DFT results

formula; symmetry; system; method; remark; result
ordered Zr0.5Ti1.5Cu; P4mm, tetragonal; -; r²SCAN; -; bulk modulus K 128 GPa
Sr2Fe2Ge2C; C2/m, monoclinic; -; r²SCAN; -; "mean Bader effective charge QB of Sr 1.39 e; mean Bader effective charge QB of Fe 0.21 e; mean Bader effective charge QB of Ge -0.94 e; mean Bader effective charge QB of C -1.31 e"
ZrSn3S5Te3; P3m1, trigonal; at 0.5 GPa; LDA; -; computed electronic band gap 0.00 eV
Nb3SnS5Se3; P3m1, trigonal; -; HSE06; -; computed electronic band gap 0.00 eV
double perovskite Ca2InNbO6; -; n-type carriers; HSE06 + SOC; -; "max. power factor/τ (T = 300 K) 8.5 ×10¹⁰ W/(m K² s); max. power factor/τ (T = 600 K) 21 ×10¹⁰ W/(m K² s); max. power factor/τ (T = 900 K) 28 ×10¹⁰ W/(m K² s)"
YNi3Se4; Pm-3n; -; the learned potential PET-OMATPES, at its own relaxed structure and not DFT's; -; "V0 (MLIP-relaxed structure) 18.86 Å^3/atom; MLIP formation energy (MLIP-relaxed structures) -0.742 eV per atom; energy relative to competing phases from a machine-learning potential at its own optimized geometries 158 meV per atom"
LiPuO3; Pnma, orthorhombic; -; r2SCAN+U; -; volume magnetization μ0M 0.55 T
BeCd5S6; P3m1, trigonal; -; HSE06; -; "computed Eg (direct) 2.342 eV; direction-averaged hole mass mh (harmonic mean) 0.510 m_0"
CuZn2AlS4; I-42m, tetragonal; valence-band holes; r2SCAN + SOC; -; "Seebeck coefficient (1e+18 cm⁻³ doping, 300 K) 582 μV K⁻¹; Seebeck coefficient (1e+19 cm⁻³ doping, 300 K) 388 μV K⁻¹; Seebeck coefficient (1e+20 cm⁻³ doping, 300 K) 218 μV K⁻¹; Seebeck coefficient (1e+21 cm⁻³ doping, 300 K) 111 μV K⁻¹"
Ni(NO3)2·4H2O; P-1, triclinic; -; r2SCAN+U+rVV10; -; volume magnetization μ0M 0.13 T
SrZn2O3; Immm, orthorhombic; -; r²SCAN; -; formation energy per atom -2.06 eV per atom
FeCr2SeS3; Cm, monoclinic; at 600 K; r²SCAN; -; "100 × F_cubic/F_harmonic at classical thermal displacements 24; Γ_4ph as a percentage of Γ_total for heat-carrying phonons 17; coherences' conductivity κC as a percentage of total lattice thermal conductivity 15"
VO(PO4); C2/m; -; r2SCAN+rVV10 and r2SCAN; -; "electron Fröhlich coupling constant 5.61; hole Fröhlich parameter αh 3.14; binding energy of the hole polaron 291 meV; polaronic hole mass 5.1 m_0; ⟨ħω_LO⟩ 91 meV"
(100)-oriented NpAl4 surface; Imma, orthorhombic; 8.8 Å film; PBEsol; "not the ground state; doubtful"; net spin moment 0.83 μB per atom
MgHfRh2Ga2; P-3m1; -; r²SCAN; -; "first-neighbor distance r(Rh–Ga) 2.50 Å; first-neighbor distance r(Mg–Ga) 2.89 Å; first-neighbor distance r(Hf–Rh) 2.92 Å"
InGaSn2S5; Cmc21, orthorhombic; -; r2SCAN+rVV10; -; computed electronic band gap 0.88 eV
VFeRu2; Fm-3m, cubic; -; r²SCAN; -; "V 3d projected DOS at the Fermi level (states/eV per V atom) 0.35; Fe 3d projected DOS at the Fermi level (states/eV per Fe atom) 0.25; Ru 4d projected DOS at the Fermi level (states/eV per Ru atom) 0.20"
SrNpN3; C2/m, monoclinic; -; r2SCAN shifted to the HSE06 gap + SOC; -; "long-wavelength index of refraction 3.51; ε∞ 12.3; 589 nm refractive index 3.39; double refraction at long wavelengths 0.934; optical anisotropy Δn (589 nm) 0.552; direct absorption onset at α = 1 μm⁻¹ 1.03 eV"
SiO2 (100) [P41212]/SrIn2O4 (001) [Pnma] junction; -; -; r2SCAN+rVV10 with HSE06 band edges; -; "Ev(SiO2) - Ev(SrIn2O4) -0.80 eV; Ec(SiO2) - Ec(SrIn2O4) 3.27 eV"
SnGe5; P21/m, monoclinic; +1% biaxial strain in the (001) plane; r²SCAN; -; "lattice parameter a 7.225 Å; b 4.163 Å; cell length c 10.04 Å; theoretical density 5.302 g/cm3; average nearest-neighbor distance ⟨dNN⟩ 2.498 Å; shortest Sn–X distance (X in the first shell) 2.611 Å"
FePd2Pt5; I4/mmm; -; r²SCAN; -; "per-atom electron population of the occupied Fe(3d) states 6.3; DOS-weighted average of E − EF over occupied Fe 3d states -4.16 eV; per-atom electron population of the occupied Pd(4d) states 9.3; DOS-weighted average of E − EF over occupied Pd 4d states -2.70 eV; per-atom electron population of the occupied Pt(5d) states 9.0; DOS-weighted average of E − EF over occupied Pt 5d states -3.50 eV"
Mg6Se5S; C2/m; F on Se's site, site 4g at 0 0.33 0, in the growth that favours it most; r2SCAN with HSE06 band edges; -; formation energy with the Fermi level at midgap 0.28 eV
LaInTeO6; P-31c, trigonal; -; r²SCAN; -; "pressure coefficient dω/dp of the highest optical phonon 5.4 cm-1/GPa; −d ln ω_max/d ln V 0.97; minimum mode Grüneisen parameter γ_min (ω ≥ 50 cm-1) -3.6; B0 127 GPa"
CuAgSn; F-43m, cubic; -; r²SCAN; -; cell volume per atom 19.1 Å^3/atom